compound, space group, theory, remark, result
L12 LaSn3, Pm-3m, r²SCAN, -, conventional cell volume 110.9 Å³; number of formula units Z 1
intermetallic Ac3Pd4Bi, Pmmm, r²SCAN, -, conventional cell volume (8 atoms) 214.3 Å³
Y2ScAlN4, Pmmm, GGA-PBEsol, -, conventional cell volume 98.88 Å³; number of formula units Z 1; volume per atom 12.36 Å³
intermetallic ScMnPt2, I4/mmm, HSE, -, conventional cell volume (Z = 2) 130.2 Å³
Li2Al2CO2, R-3m, r²SCAN, -, conventional cell volume (hexagonal axes) 208.9 Å³; number of formula units Z 3
PbHgSTe, Cm, GGA-PBEsol, -, conventional cell volume 447.6 Å³; number of formula units Z 4
lutetium nickel aluminum hydride Lu3Ni3Al3H2, P-62m, r²SCAN, -, conventional cell volume 156.8 Å³; number of formula units Z 1; volume per atom 14.25 Å³
lanthanum scandium selenide LaScSe3, P3m1, SevenNet-l3i5 (machine-learned potential), doubtful: it relaxed to a cell whose proportions differ from the given one's by over 8%, conventional cell volume (5 atoms) 137.8 Å³
intermetallic LaIr, P6_3/mmc, MS-PBEl, -, conventional cell volume (4 atoms) 98.93 Å³
intermetallic MoNi5, P-62m, EAM (force field), -, conventional cell volume 69.69 Å³; number of atoms in the cell 6
wurtzite InP, P63mc, GFN1-xTB (tight binding), -, conventional cell volume (4 atoms) 106.8 Å³; volume per atom 26.71 Å³
rubidium lutetium oxide RbLuO2, R-3m, r²SCAN, -, conventional cell volume (hexagonal axes) 196.3 Å³; number of atoms in the cell 12; volume per atom 16.36 Å³
HfZrVTe2Se4, P1, r2SCAN+D3(BJ), -, conventional cell volume 231.1 Å³; number of formula units Z 1
intermetallic MnAuSn2, P-3m1, r²SCAN, -, conventional cell volume (Z = 1) 87.76 Å³
Ga5P3As2, C2, SevenNet-0 (machine-learned potential), -, conventional cell volume 438.0 Å³; number of formula units Z 2
lithium hafnium chloride LiHf2Cl6, P-31m, HSE, -, conventional cell volume 196.8 Å³; number of formula units Z 1; volume per atom 21.87 Å³
potassium scandium chloride KScCl3, Pnma, r²SCAN, -, conventional cell volume (20 atoms) 517.0 Å³
PrH2 (praseodymium dihydride), Fm-3m, rVV10, -, conventional cell volume 174.1 Å³; number of formula units Z 4; volume per atom 14.51 Å³
Eu2AsCl, R-3m, r²SCAN, -, "conventional cell volume (hexagonal axes, Z = 3) 341.8 Å³"
Cu4Bi3SbS8, Pm, r²SCAN, -, conventional cell volume (Z = 1) 347.2 Å³
NbPd6Cu, Amm2, PET-OMat-S (machine-learned potential), -, conventional cell volume (Z = 6) 727.6 Å³; volume per atom 15.16 Å³
intermetallic KMg7, P-6m2, PET-OMat-S (machine-learned potential), -, conventional cell volume 211.8 Å³; number of formula units Z 1
magnesium hafnium arsenide Mg2HfAs, P3, r2SCAN+rVV10, -, conventional cell volume 1539 Å³; number of atoms in the cell 72
Al5NAs2PSb, Cm, vdW-DF-C09, -, conventional cell volume (20 atoms) 413.2 Å³
Ga2AlInN2As2, Pm, r²SCAN, -, conventional cell volume 137.2 Å³; number of formula units Z 1
CuAg2In2, P-3m1, MACE-MPA-0 (machine-learned potential), -, conventional cell volume (5 atoms) 102.9 Å³
niobium manganese phosphide NbMnP, Pnma, r²SCAN, -, conventional cell volume 161.8 Å³; number of atoms in the cell 12
MgH5AsO6, P1, r2SCAN+rVV10, -, conventional cell volume 97.24 Å³; number of atoms in the cell 13; volume per atom 7.480 Å³
chromium tantalum arsenide CrTaAs2, P-3m1, r2SCAN+rVV10, -, conventional cell volume (4 atoms) 68.74 Å³
intermetallic Ta3W2Mo, Cmm2, GGA-PBEsol, -, conventional cell volume (12 atoms) 197.8 Å³; volume per atom 16.49 Å³
intermetallic Mn3Zn, Pm-3n, GGA-PBE, -, conventional cell volume 97.20 Å³; number of formula units Z 2
corundum-type titanium sesquioxide, -, "PET-OMat (a learned potential that was trained on PBE), at its own relaxed structure and not DFT's", -, conventional cell volume (hexagonal axes) 317.7 Å³; number of formula units Z 6